DFT results

* Mo$_3$NiTe$_4$ (P$\bar{1}$), double counting: fixed, bands: r2scan, kelvin: 600: r2SCAN+DMFT at 600 K with a fixed double counting magnetic ions' share of the states at the poorer edge of the gap by DMFT, taken as 0 if there is no gap or a wide band sets it 0.00 %